Calculated properties

Compound; Space group; Functional; Cell volume [Å³]; Number of formula units Z; Volume per atom [Å³]
BaTe2O6; Cmcm; r2SCAN; 530.6; 4; 14.74